Sn2In3K2B4N4 in P-6m2 by DFT (r2SCAN) -> conventional cell volume (Z = 1) 329.7 Å³, volume per atom 21.98 Å³
AlAgPtPd in I4/mmm by N12 -> conventional cell volume (16 atoms) 240.2 Å³
TiZr3O8 in Pm by hybrid DFT (HSE06) -> conventional cell volume (12 atoms) 163.9 Å³
PdCeAs2 in P4/nmm by DFT (r2SCAN) -> conventional cell volume 160.1 Å³, number of atoms in the cell 8
C7H7IO4 in P-1 by r²SCAN+D3(BJ) -> conventional cell volume 430.6 Å³, number of formula units Z 2, volume per atom 11.33 Å³
CoTa2P in Amm2 by DFT (r2SCAN) -> conventional cell volume 113.5 Å³, number of formula units Z 2
KCu4Cl5 in I-4 by DFT (r2SCAN) -> conventional cell volume (Z = 2) 447.4 Å³
NbWS2Se2 in P3m1 by GFN1-xTB (tight binding) (remark: doubtful: it relaxed to a cell whose proportions differ from the given one's by over 8%) -> conventional cell volume 103.9 Å³, number of atoms in the cell 6
MgHg3S4 in Amm2 by DFT (PBEsol) -> conventional cell volume 395.8 Å³, number of formula units Z 2, volume per atom 24.74 Å³
WC-type niobium(III) nitride in P-6m2 by SevenNet-0 (machine-learned potential) -> conventional cell volume 22.17 Å³, number of atoms in the cell 2, volume per atom 11.09 Å³
Al3W5 in P-4m2 by DFT (r2SCAN) -> conventional cell volume 123.4 Å³, number of formula units Z 1
Mn2Ba2O5 in Ama2 by r²SCAN+U -> conventional cell volume (36 atoms) 530.6 Å³
beryllium diiodide in Ibam by HSE06+D3 -> conventional cell volume 383.4 Å³, number of atoms in the cell 12, volume per atom 31.95 Å³
InLiPBr in R3m by PBE+D3(BJ) -> conventional cell volume (hexagonal axes, 12 atoms) 272.5 Å³
Zn2Si2P3Sb in C2 by DFT-LDA -> conventional cell volume (16 atoms) 321.2 Å³, volume per atom 20.07 Å³
InZnLu2 in I4/mmm by PET-OMat-S (machine-learned potential) -> conventional cell volume (Z = 2) 186.1 Å³
Au8Mn3Ti in Immm by DFT (PBEsol) (remark: doubtful: it relaxed to a cell whose proportions differ from the given one's by over 8%) -> conventional cell volume (24 atoms) 388.4 Å³
SnSbSF3 in P1 by DFT (r2SCAN) -> conventional cell volume (6 atoms) 125.1 Å³
MoHf2ZrSi8 in C222 by DFT (PBE) -> conventional cell volume (Z = 2) 373.9 Å³, volume per atom 15.58 Å³
Ti2In2O7 in C2/m by DFT (r2SCAN) -> conventional cell volume (22 atoms) 302.8 Å³, volume per atom 13.76 Å³
tetragonal tungsten monoboride by DFT-LDA -> conventional cell volume (Z = 8) 161.3 Å³
Zr4GaZnC2 in P-6m2 by PET-OMAD-S (machine-learned potential) -> conventional cell volume (8 atoms) 132.3 Å³, volume per atom 16.54 Å³
Ag2BeSiTe4 in I-4 by DFT (r2SCAN) -> conventional cell volume (16 atoms) 449.2 Å³
PtNi3Ba2P8 in P-4m2 by DFT (PBEsol) -> conventional cell volume (14 atoms) 248.2 Å³
NbMg4S3O2 in Cm by SG4 -> conventional cell volume 284.4 Å³, number of atoms in the cell 20, volume per atom 14.22 Å³
Y10Ge3Te3 in P-62m by DFT (r2SCAN) -> conventional cell volume 417.8 Å³, number of atoms in the cell 16
NaRbSb2S4 in C2 by r²SCANh+SOC -> conventional cell volume 467.3 Å³, number of atoms in the cell 16, volume per atom 29.21 Å³
Cu5Rh2 in C2/c by DFT (r2SCAN) -> conventional cell volume 343.1 Å³, number of formula units Z 4
VMnFeMg in P4/nmm by r²SCAN+rVV10 (remark: doubtful) -> conventional cell volume (Z = 2) 118.9 Å³
VAgTl2Se4 in Fddd by r²SCAN+rVV10 -> conventional cell volume (Z = 8) 1757 Å³
CaAu4P2 in R-3m by MACE-MPA-0 (machine-learned potential) -> conventional cell volume (hexagonal axes) 407.7 Å³, number of formula units Z 3
α-NaFeO2-type potassium bismuth disulfide by DFT (r2SCAN) -> conventional cell volume (hexagonal axes) 327.2 Å³, number of formula units Z 3